DFT results

Formula	Space group	Case	Functional	Remark	Result
Pb₂IF₃	Cmcm	-	r²SCAN	-	convex hull distance ΔE_hull 40 meV atom⁻¹; E_coh 3.67 eV atom⁻¹; density ρ 6.72 g/cm³; formation energy with SOC -1.966 eV atom⁻¹
MgBe2S3	Cc	Li on Be's site, site 4a at 0.5 0.24 0.99, in the growth that favours it most	r2SCAN with HSE06 band edges	further charges may be stable	formation energy with the Fermi level at midgap -0.01 eV